Calculated properties

At the DFT (r2SCAN) level, the (100) surface of Ge3 Se1 Sn2 Te4 [Imm2] (4.2 Å slab) shows a mean NN distance of 2.781 Å, a film thickness (nucleus to nucleus) of 2.237 Å and a closest atom–atom distance of 2.600 Å.
According to r2SCAN+rVV10, Br4 Nb1 O1 Tl1 [C2] ((010) biaxial strain, ε_∥ = +1.6%, ε_⊥ = 0) has a mean NN distance of 2.447 Å, a distance from bromine to the closest atom in its first coordination shell of 2.555 Å and a distance from bromine to the furthest atom in its first coordination sphere of 2.568 Å.
According to DFT (PBEsol), ZrAgAl [P-62m] (on the lattice of ZrPtAl) has a mean NN distance of 2.674 Å and a mean distance between the silver site and the 9 closest atoms of 2.730 Å.
At the DFT (r2SCAN) level, the (101) surface of Ba1 Ge2 Rh2 [I4/mmm] (11.8 Å slab) shows a mean NN distance of 2.612 Å, a film thickness (nucleus to nucleus) of 10.66 Å and a closest atom–atom distance of 2.358 Å.
According to hybrid DFT (HSE06), the (010) surface of Nb1 O4 Rh1 [P2/c] (17.1 Å slab) has a mean NN distance of 1.920 Å, a film thickness (nucleus to nucleus) of 15.84 Å and a closest atom–atom distance of 1.841 Å.
According to DFT (r2SCAN), the (111) surface of B1 Pd6 Zn2 [Fm-3m] (13.7 Å slab) has a mean NN distance of 2.196 Å, a film thickness (nucleus to nucleus) of 11.48 Å and a closest atom–atom distance of 2.026 Å.
According to DFT (r2SCAN), Pd2AgCu2In [P-6m2] (on the lattice of Ni2AgCu2In) has a mean NN distance of 2.512 Å and a mean distance between the palladium site and the 14 closest atoms of 2.765 Å.
According to hybrid DFT (HSE06), the (100) surface of Li3ClI2 [Imm2] (4.3 Å film) has a mean NN distance of 2.397 Å, a film thickness (nucleus to nucleus) of 3.030 Å and a closest atom–atom distance of 2.255 Å.
At the DFT (r2SCAN) level, the (110) surface of PdAl [P213] (3.4 Å film) shows a mean NN distance of 2.444 Å, a film thickness (nucleus to nucleus) of 2.951 Å and a closest atom–atom distance of 2.409 Å.
According to DFT (r2SCAN), the (100) surface of SrAgZn2In [Imm2] (4.3 Å film) has a mean NN distance of 2.741 Å, a film thickness (nucleus to nucleus) of 3.140 Å and a closest atom–atom distance of 2.584 Å.
According to DFT (r2SCAN), the (11-20) surface of C2 Ga1 Ge1 Ta4 [P-6m2] (4.7 Å slab) has a mean NN distance of 2.242 Å, a film thickness (nucleus to nucleus) of 3.668 Å and a closest atom–atom distance of 2.058 Å.
According to DFT (r2SCAN), Lu2 Ni3 Ru1 [R-3m] ((10-10) biaxial strain, ε_∥ = -3.6%, ε_⊥ = 0) has a mean NN distance of 2.561 Å, a distance from ruthenium to the closest atom in its first coordination shell of 2.468 Å and a distance from ruthenium to the furthest atom in its first coordination sphere of 2.490 Å.
According to DFT (PBEsol), a (001) slab of Ba1 Ca1 Sn1 (≈10 Å thick, Ba → Mg substitution at the outermost Ba sites) has a mean NN distance of 3.162 Å, a distance between the outermost atomic planes of 6.525 Å and a shortest interatomic distance between a substituted site and the remainder of the film of 3.040 Å.
According to rVV10, a two-dimensional crystal of Pt1 Se4 Te1 [C2/m] (3-layer stack) has a mean NN distance of 2.638 Å, a distance between the outermost atomic planes of 14.58 Å and a mean layer spacing of 5.677 Å.
According to r2SCAN+D3(BJ), TiNbSnS6 [P-31c] (on the lattice of HfNbSnS6) has a mean NN distance of 2.482 Å and a mean distance between the titanium site and the 6 closest atoms of 2.465 Å.
At the DFT (r2SCAN) level, Ba1 Pd1 Te1 [F-43m] (at the lattice parameters of CaPdTe) shows a mean NN distance of 2.881 Å and a mean distance between the barium site and the 4 closest atoms of 2.881 Å.